crystal & space group & case & method & result \\
\hline
MgBe2Se3 & Cc & electrons & r2SCAN + spin-orbit coupling & S (300 K, doping 1e+18 cm⁻³) -374 uV/K; S (300 K, doping 1e+19 cm⁻³) -186 uV/K; S (300 K, doping 1e+20 cm⁻³) -69 uV/K \\
rhombohedral Cr1 Se2 Sn1 & R-3m, No. 166 & - & DFT-r2SCAN & EF-referenced center of mass of the occupied Se 4p partial DOS -3.00 eV \\
rhombohedral Ni2 S3 Tl1 & R-3m, No. 166 & - & r2SCAN + spin-orbit coupling & bandgap (r2SCAN, SOC included) 0.62 eV \\
orthorhombic B4 Fe6 Y1 Zr1 & Pmmm, No. 47 & - & DFT-r2SCAN & magnetic moment at the Y site -0.25 μB; magnetic moment at the Zr site -0.37 μB \\
tetragonal Hf1 O8 Ta3 & I-42m, No. 121 & at the lattice parameters of Ta3TiO8 & DFT-r2SCAN & theoretical bandgap energy 0.0 eV \\
cubic Al1 C1 Mn3 & Pm-3m, No. 221 & - & DFT-r2SCAN & mass per unit volume 5.46 g/cm³; formation energy with respect to competing phases -8 meV atom⁻¹; cohesive energy per atom 4.36 eV per atom; density of states at the Fermi energy 0.52 per eV per atom \\
ThCr2Si2-type BaZn2As2 & - & - & r2SCAN, with faces that a learned potential relaxed and DFT didn't & E_form of a 5 nm particle from MLFF-relaxed slabs not re-relaxed in DFT -0.689 eV per atom \\
orthorhombic Mo3 Ta3 W2 & Pmmm, No. 47 & under biaxial strain of +2% in the (001) plane & DFT-r2SCAN & theoretical bandgap energy 0.0 eV \\
monoclinic Ag1 Cl4 Cs1 & C2/c, No. 15 & - & r2SCAN+rVV10 & shortest Ag–Cl bond length 2.31 Å; shortest Cs–Cl bond length 3.49 Å \\
hexagonal Ag3 Ca1 Pd2 & P6/mmm, No. 191 & - & DFT-r2SCAN & partial DOS of Ca 3d states at EF per eV and Ca atom 0.19; partial DOS of Pd 4d states at EF per eV and Pd atom 0.17; partial DOS of Ag 4d states at EF per eV and Ag atom 0.044 \\
triclinic Ag1 H2 P1 S4 & P1, No. 1 & - & DFT-r2SCAN & electron density-of-states effective mass 2.7 m₀; Nc at 300 K 1.1e+20 cm⁻³; energy separation between the two lowest conduction bands 1.01 eV; mh* 2.3 m₀; density of states effective mass of holes 3.8 m₀; effective density of states in the valence band at 300 K 1.9e+20 cm⁻³ \\
trigonal B1 O5 Si1 Y1 & P31, No. 144 & - & DFT-r2SCAN & root-mean-square displacement of oxygen along the c axis at 298 K 0.076 Å; √⟨u_⊥c²⟩ of O at 298 K 0.081 Å \\